Calculations on ReRh (Pbcm, #57) with r2SCAN yield a cell volume V of 112.6 Å³ and a number of formula units Z of 4.